DFT results

Compound, Space group, Theory, Result
Pd₃MgO₆, Cmmm, r2SCAN+rVV10, cell volume V 217.2 Å³; number of formula units Z 2; volume per atom 10.86 Å³
lithium hexachlorohafnate, P-31m, r2SCAN+rVV10, unit cell volume (Z = 1) 190.1 Å³; volume per atom 21.12 Å³
NbHfCrO₆, P4₂nm, r2SCAN+U, cell volume V 205.9 Å³; number of atoms in the cell 18
Ni₅Pd₂CoFe, Cm, PET-OMat-S (machine-learned potential), unit-cell volume (Z = 2) 215.8 Å³